Formula; Symmetry; System; Method; Remark; Result
tetragonal Rb₂TeBr₄; No. 139; -; LDA; without LO-TO splitting; top optical phonon 169 cm-1
La6SbS4; Cmcm; -; r2SCAN+rVV10; -; states at the Fermi level 0.68 per eV per atom
orthorhombic La₂CuScSe₅ (lanthanum copper scandium selenide); No. 36; -; r2SCAN; -; mean electron mass 1.30 m_e
La2NiO4; I4/mmm; (103) surface, ending in half a plane of O over O and La; r2SCAN+U; -; surface energy 1.1 J/m2